DFT results

We ran HSE06 on CsZnScF6 (Imma) and found that its calculated energy band gap is 7.23 eV.